MgZrPtAg (space group F-43m)
functional: HSE06
formation energy: -0.63 eV/atom

Nb₇Ru (space group I4/mmm)
functional: r2SCAN
bulk modulus: 194 GPa